First-principles data

With r²SCAN, we obtain for YbNi2P2 (space group No. 139) a ρλ figure of merit along the worst transport axis of 13.5 ×10⁻¹⁶ Ω m².
Calculations on B2CS(110) surface (space group No. 122) (terminated by B over CS) with r²SCAN yield an energy of the lowest unoccupied surface state below the CBM of 0.44 eV and a direction-averaged surface stress (tensile positive) of 0.2 N/m.
Calculations on Ag3BiTe4 (space group No. 139) with PBEsol yield a bulk elastic modulus of 65 GPa.
Calculations on PbInSbBr6 (space group P-31c) with r²SCAN+rVV10 yield an average Bader volume of Pb of 25.6 Å3, an average Bader volume of In of 30.7 Å3, an average Bader volume of Sb of 20.6 Å3 and an average Bader volume of Br of 40.8 Å3.
Calculations on PtAu (space group R-3m) with r²SCAN yield a nearest-neighbour spacing d(Au–Au) of 2.82 Å and a nearest-neighbour spacing d(Pt–Pt) of 2.82 Å.
Calculations on PdPtZn (space group No. 8) with r²SCAN yield a reflectance at 450 nm of 57 %, a reflectance at 550 nm of 62 %, a reflectance at 633 nm of 63 % and a reflectance at 650 nm of 64 %.
Calculations on SrMg2MnN4 (space group Pmn21) with r²SCAN yield a zz component of the Sr electric-field-gradient tensor in its principal axis system of 4.55 ×10²¹ V/m², an asymmetry parameter η of the Sr EFG tensor of 0.26, a Sr quadrupolar coupling constant CQ (absolute value) of 33.6 MHz, a Sr NQR frequency ν_NQR (highest line) of 5.57 MHz, a zz component of the Mg electric-field-gradient tensor in its principal axis system of 1.19 ×10²¹ V/m² and an asymmetry parameter η of the Mg EFG tensor of 0.47.
Calculations on Zn4B6O12Te (space group I-43m) with r²SCAN yield an electron density-of-states effective mass of 0.44 m₀, an electron effective density of states (Nc) at 300 K of 7.3e+18 cm⁻³, an energy offset of the second conduction band from the first of 1.21 eV, a mh of 4.5 m₀, a hole density-of-states effective mass of 12 m₀ and an effective density of states at the valence band edge at 300 K of 1.1e+21 cm⁻³.
With r²SCAN, we obtain for Cu4AgSb (space group No. 216) an unscreened Drude ħω_p of 4.41 eV, a lowest plasmon excitation energy of 14.08 eV, a LSPR quality factor −ε′/ε″ (λ = 633 nm) of 0.89, a solar absorptance of an opaque sample of 31 %, a visible light transmittance of a 10 nm film of 24 % and a mean ε2 over 800–2500 nm (interband only, no Drude term) of 62.
With r²SCAN+rVV10, we obtain for Sr6BiSb2As (space group No. 14) a n(Sb 5p) per atom summed over filled states of 4.9, an occupied Sb 5p band centre relative to the VBM of -0.94 eV, a n(As 4s) per atom summed over filled states of 1.8, an occupied As 4s band centre relative to the VBM of -9.27 eV, a n(As 4p) per atom summed over filled states of 5.0 and an occupied As 4p band centre relative to the VBM of -1.21 eV.
With r²SCAN, we obtain for Ta2NbC2Si (space group I4mm) (on the lattice of Ta2VC2Si) an average nearest-neighbor distance of 2.201 Å and a mean Nb-site bond distance (CN = 5) of 2.147 Å.
Calculations on BaPtZn2 (space group No. 166) with r²SCAN yield an average net Bader charge per Ba atom of 1.24 e, an average net Bader charge per Pt atom of -1.38 e and an average net Bader charge per Zn atom of 0.07 e.